Simulation summary

Gd₂Pd₂Pb (P4/mbm) | DFT-r2SCAN | D(E_F) with spin-orbit interaction: 0.52 per eV per atom